Computed values

## V3Te2 in I4/mmm
r2SCAN+rVV10 results
exfoliation energy: 28.0 meV/Å²
exfoliation energy: 62 meV atom⁻¹
single-layer electronic density of states at the Fermi energy: 0.34 per eV per atom
single-layer work function Φ: 4.03 eV
monolayer total magnetic moment: 0.84 μB per formula unit

## BaAgSeI in R-3m
r2SCAN+rVV10 results
exfoliation energy: 11.1 meV/Å²
exfoliation energy: 26 meV atom⁻¹
IE (monolayer): 6.49 eV
electron affinity (EA) of a single layer: 4.51 eV

## Sr3Fe2O5Br2 in I4/mmm
r2SCAN+U+rVV10 results
exfoliation energy: 20.1 meV/Å²

## CuC6O4N8H4 in P-1
r2SCAN+rVV10 results
exfoliation energy: 29.9 meV/Å²
exfoliation energy: 54 meV atom⁻¹
IE (monolayer): 7.47 eV
electron affinity (EA) of a single layer: 5.92 eV
monolayer thickness between outermost atomic centers: 5.94 Å

## PuI4 in P-1
r2SCAN+rVV10 results
exfoliation energy: 12.0 meV/Å²
exfoliation energy: 68 meV atom⁻¹
exfoliation energy relative to a lower-energy bulk stacking: 12.5 meV/Å²

## ZrSnBr6 in C2/m
r2SCAN+rVV10 results
exfoliation energy: 12.7 meV/Å²
exfoliation energy: 73 meV atom⁻¹
IE (monolayer): 6.40 eV
electron affinity (EA) of a single layer: 4.34 eV

## Sc3C2 in R-3m
r2SCAN+rVV10 results
exfoliation energy: 100.5 meV/Å²
exfoliation energy: 196 meV atom⁻¹
exfoliation energy relative to a lower-energy bulk stacking: 105.1 meV/Å²
single-layer electronic density of states at the Fermi energy: 0.55 per eV per atom
single-layer work function Φ: 3.93 eV

## SrSe2F10 in C2/c
r2SCAN+rVV10 results
exfoliation energy: 21.9 meV/Å²
exfoliation energy: 37 meV atom⁻¹
IE (monolayer): 8.45 eV
electron affinity (EA) of a single layer: 2.93 eV

## TaMoReS6 in P1
r2SCAN+rVV10 results
exfoliation energy: 22.4 meV/Å²
exfoliation energy without dispersion correction: 3.15 meV/Å²

## Hf(SeO4)2 in P-3m1
r2SCAN+rVV10 results
exfoliation energy: 32.8 meV/Å²
exfoliation energy: 78 meV atom⁻¹
IE (monolayer): 9.58 eV
electron affinity (EA) of a single layer: 4.89 eV

## Bi2Ge2Se5 in P-3m1
r2SCAN+rVV10 results
exfoliation energy: 19.0 meV/Å²
exfoliation energy: 30 meV atom⁻¹
IE (monolayer): 5.62 eV

## Mg(OH)Cl in P63mc
r2SCAN+rVV10 results
exfoliation energy: 59.8 meV/Å²
exfoliation energy: 146 meV atom⁻¹
rigid-layer exfoliation energy: 87.6 meV/Å²
electrostatic potential step across the monolayer: 4.86 eV
monolayer thickness between outermost atomic centers: 3.40 Å

## ScPSe3S in P-1
r2SCAN+rVV10 results
exfoliation energy: 15.4 meV/Å²
exfoliation energy: 55 meV atom⁻¹
IE (monolayer): 6.31 eV
electron affinity (EA) of a single layer: 4.64 eV
monolayer thickness between outermost atomic centers: 4.87 Å

## Ge3Te4 in R-3m
r2SCAN+D4 results
exfoliation energy: 18.8 meV/Å²
exfoliation energy without dispersion correction: 7.3 meV/Å²

## As2Te2S in R-3m
optB86b-vdW results
exfoliation energy: 24.1 meV/Å²
ionisation energy of a free-standing layer: 5.058 eV
net sheet magnetisation of a free-standing layer: 0 μB per nm²
calculated difference between the minimum direct gap and the fundamental band gap of the freestanding monolayer: 0.14 eV
calculated band gap shift of the free-standing single layer relative to the bulk: 0.39 eV

## Mn3PdO8 in R-3m
r2SCAN+U+rVV10 results
exfoliation energy: 22.4 meV/Å²
exfoliation energy: 55 meV atom⁻¹
IE (monolayer): 8.55 eV
electron affinity (EA) of a single layer: 6.37 eV

## CoWTeO6 in P2_12_12
r2SCAN+U+rVV10 results
exfoliation energy: 37.3 meV/Å²
exfoliation energy without dispersion correction: 17.22 meV/Å²

## CrIrBr6 in C2
r2SCAN+U+rVV10 results
exfoliation energy: 14.3 meV/Å²
exfoliation energy: 62 meV atom⁻¹
IE (monolayer): 6.34 eV

## InSnBr4Cl in C2/m
r2SCAN+rVV10 results
exfoliation energy: 8.9 meV/Å²
exfoliation energy: 57 meV atom⁻¹
IE (monolayer): 6.81 eV

## Sr2CuO2I2 in I4/mmm
r2SCAN+rVV10 results
exfoliation energy: 16.1 meV/Å²
exfoliation energy: 37 meV atom⁻¹
IE (monolayer): 6.45 eV

## GeSe in Cmcm
r2SCAN+D4 results
exfoliation energy: 24.8 meV/Å²
ionisation energy of a free-standing layer: 4.446 eV
net sheet magnetisation of a free-standing layer: 0 μB per nm²
calculated difference between the minimum direct gap and the fundamental band gap of the freestanding monolayer: 0.00 eV
calculated band gap shift of the free-standing single layer relative to the bulk: 0.40 eV

## AlCl3 in C2/m
r2SCAN+rVV10 results
exfoliation energy: 12.1 meV/Å²

## Ni2MnSe3 in P2_1/m
r2SCAN+rVV10 results
exfoliation energy: 24.1 meV/Å²
exfoliation energy: 76 meV atom⁻¹
single-layer electronic density of states at the Fermi energy: 0.58 per eV per atom
single-layer work function Φ: 5.11 eV
monolayer total magnetic moment: 1.43 μB per formula unit

## TiNb12Se25 in Pm
r2SCAN+rVV10 results
exfoliation energy: 12.9 meV/Å²